DFT results

r2SCAN+rVV10 gives K3Ca2US6 (C2/m) a mean Bader charge on potassium atoms of 0.80 e, a mean Bader charge on calcium atoms of 1.52 e, a mean Bader charge on uranium atoms of 2.21 e and a mean Bader charge on sulfur atoms of -1.28 e. r²SCAN predicts that Ir$_3$RhCo$_2$ (R$\bar{3}$m) has a mean Bader charge on cobalt atoms of 0.42 e, a mean Bader charge on rhodium atoms of -0.04 e and a mean Bader charge on iridium atoms of -0.27 e. r²SCAN gives Pt$_4$Ni$_2$TaSc (Pmm2) a mean Bader charge on scandium atoms of 1.67 e, a mean Bader charge on tantalum atoms of 1.73 e, a mean Bader charge on nickel atoms of 0.05 e and a mean Bader charge on platinum atoms of -0.87 e. r²SCAN predicts that PtZr$_6$As$_2$ (P$\bar{6}$2m) has a mean Bader charge on zirconium atoms of 1.06 e, a mean Bader charge on platinum atoms of -2.59 e and a mean Bader charge on arsenic atoms of -1.89 e. r²SCAN gives Ni3V2S8 (Pbam) a mean Bader charge on nickel atoms of 0.55 e, a mean Bader charge on vanadium atoms of 1.55 e and a mean Bader charge on sulfur atoms of -0.59 e. r²SCAN predicts that Ir$_3$AcGe$_2$ (P6/mmm) has a mean Bader charge on actinium atoms of 1.82 e, a mean Bader charge on iridium atoms of -0.84 e and a mean Bader charge on germanium atoms of 0.35 e. r2SCAN+U gives Ni$_3$NbP$_4$O$_{16}$ (Pm) a mean Bader charge on nickel atoms of 1.48 e, a mean Bader charge on niobium atoms of 2.92 e, a mean Bader charge on phosphorus atoms of 3.86 e and a mean Bader charge on oxygen atoms of -1.42 e. r²SCAN gives RuYLa$_2$Ba (P4/mmm) a mean Bader charge on barium atoms of 0.63 e, a mean Bader charge on lanthanum atoms of 0.62 e, a mean Bader charge on yttrium atoms of 0.63 e and a mean Bader charge on ruthenium atoms of -2.44 e. r²SCAN gives Sr2AlNbO6 (Fm-3m) a mean Bader charge on strontium atoms of 1.63 e, a mean Bader charge on aluminum atoms of 2.60 e, a mean Bader charge on niobium atoms of 2.84 e and a mean Bader charge on oxygen atoms of -1.45 e. r²SCAN predicts that Ti2NiPt (Pmmn) has a mean Bader charge on titanium atoms of 1.46 e, a mean Bader charge on nickel atoms of -1.13 e and a mean Bader charge on platinum atoms of -1.79 e. r2SCAN+U predicts that AgCu$_4$As$_3$O$_{12}$ (C2/c) has a mean Bader charge on silver atoms of 0.73 e, a mean Bader charge on copper atoms of 1.30 e, a mean Bader charge on arsenic atoms of 2.82 e and a mean Bader charge on oxygen atoms of -1.20 e. r²SCAN gives Ba3Rh2Sn2 (Pbcm) a mean Bader charge on barium atoms of 1.13 e, a mean Bader charge on rhodium atoms of -1.04 e and a mean Bader charge on tin atoms of -0.66 e. r2SCAN+rVV10 gives In$_2$Sr$_2$BaSb$_4$ (C2/m) a mean Bader charge on barium atoms of 1.25 e, a mean Bader charge on strontium atoms of 1.44 e, a mean Bader charge on indium atoms of 0.30 e and a mean Bader charge on antimony atoms of -1.18 e. r²SCAN predicts that Ni14CuIn (Amm2) has a mean Bader charge on nickel atoms of -0.03 e, a mean Bader charge on copper atoms of -0.03 e and a mean Bader charge on indium atoms of 0.52 e. r2SCAN+U predicts that MnP$_4$O$_{11}$ (P2$_1$/c) has a mean Bader charge on manganese atoms of 1.68 e, a mean Bader charge on phosphorus atoms of 3.88 e and a mean Bader charge on oxygen atoms of -1.56 e. r2SCAN+rVV10 predicts that C6H20BGaO (P-1) has a mean Bader charge on gallium atoms of 1.43 e, a mean Bader charge on hydrogen atoms of -0.10 e, a mean Bader charge on boron atoms of 1.80 e, a mean Bader charge on carbon atoms of -0.01 e and a mean Bader charge on oxygen atoms of -1.15 e. r²SCAN predicts that TaLi$_7$O$_6$ (R3) has a mean Bader charge on lithium atoms of 0.88 e, a mean Bader charge on tantalum atoms of 2.96 e and a mean Bader charge on oxygen atoms of -1.52 e. r²SCAN gives LaCuSn (P63/mmc) a mean Bader charge on lanthanum atoms of 1.53 e, a mean Bader charge on copper atoms of -0.48 e and a mean Bader charge on tin atoms of -1.05 e. r2SCAN+rVV10 gives OsBrCl$_4$ (P$\bar{1}$) a mean Bader charge on osmium atoms of 1.57 e, a mean Bader charge on bromine atoms of -0.13 e and a mean Bader charge on chlorine atoms of -0.36 e. r²SCAN gives Ta3Cr3N (Fd-3m) a mean Bader charge on tantalum atoms of 0.90 e, a mean Bader charge on chromium atoms of -0.28 e and a mean Bader charge on nitrogen atoms of -1.88 e. r²SCAN predicts that CuIrRhZr (Pmmm) has a mean Bader charge on zirconium atoms of 1.76 e, a mean Bader charge on rhodium atoms of -0.67 e, a mean Bader charge on iridium atoms of -1.05 e and a mean Bader charge on copper atoms of -0.03 e. r2SCAN+rVV10 gives C$_{22}$H$_{28}$Br$_2$N$_4$O$_2$PtS$_2$ (P$\bar{1}$) a mean Bader charge on nitrogen atoms of -1.31 e, a mean Bader charge on hydrogen atoms of 0.11 e, a mean Bader charge on platinum atoms of 0.30 e, a mean Bader charge on carbon atoms of 0.23 e, a mean Bader charge on oxygen atoms of -1.21 e and a mean Bader charge on sulfur atoms of 0.11 e. r²SCAN predicts that Ti$_6$O (Cmmm) has a mean Bader charge on oxygen atoms of -1.49 e. r²SCAN predicts that Au$_4$Ti (I4/m) has a mean Bader charge on titanium atoms of 1.59 e and a mean Bader charge on gold atoms of -0.40 e. r2SCAN+rVV10 gives LiNaPo (P4/nmm) a mean Bader charge on sodium atoms of 0.84 e, a mean Bader charge on lithium atoms of 0.87 e and a mean Bader charge on polonium atoms of -1.70 e. r2SCAN+rVV10 predicts that C$_{24}$H$_{32}$FeN$_8$O$_4$ (P$\bar{1}$) has a mean Bader charge on nitrogen atoms of -1.35 e, a mean Bader charge on hydrogen atoms of 0.06 e, a mean Bader charge on iron atoms of 1.61 e, a mean Bader charge on carbon atoms of 0.51 e and a mean Bader charge on oxygen atoms of -1.26 e. r²SCAN gives IrNiCa$_2$Sb$_2$ (Ibam) a mean Bader charge on calcium atoms of 1.35 e, a mean Bader charge on nickel atoms of -0.22 e, a mean Bader charge on iridium atoms of -1.05 e and a mean Bader charge on antimony atoms of -0.72 e. r²SCAN gives Nb$_2$Te$_2$S (P2$_1$/m) a mean Bader charge on niobium atoms of 1.21 e, a mean Bader charge on tellurium atoms of -0.71 e and a mean Bader charge on sulfur atoms of -0.99 e. r²SCAN predicts that CoGa2 (Fddd) has a mean Bader charge on cobalt atoms of -0.46 e and a mean Bader charge on gallium atoms of 0.23 e. r²SCAN predicts that Ga$_5$Y (Cmmm) has a mean Bader charge on yttrium atoms of 1.52 e and a mean Bader charge on gallium atoms of -0.30 e. r²SCAN gives Ga$_5$AgCo$_4$ (P4/mmm) a mean Bader charge on cobalt atoms of -0.33 e, a mean Bader charge on silver atoms of -0.20 e and a mean Bader charge on gallium atoms of 0.30 e. r²SCAN predicts that La$_2$SrC (P$\bar{3}$m1) has a mean Bader charge on strontium atoms of -0.11 e, a mean Bader charge on lanthanum atoms of 1.08 e and a mean Bader charge on carbon atoms of -2.05 e.